First-principles data

DFT (PBEsol) predicts that BaMoO8Tl2W (No. 160) has a unit-cell volume (hexagonal axes) of 689.1 Å³, a number of formula units Z of 3 and a volume per atom of 17.67 Å³.
DFT (PBEsol) gives GePb4S5 (No. 79) a cell volume V (20 atoms) of 492.5 Å³ and a volume per atom of 24.63 Å³.
HSEsol gives Au3O (No. 162) a unit cell volume of 121.2 Å³ and a number of formula units Z of 2.
DFT (PBEsol) predicts that MgGeAs2 (magnesium germanium arsenide) (No. 122) has a unit-cell volume of 394.3 Å³, a number of formula units Z of 4 and a volume per atom of 24.65 Å³.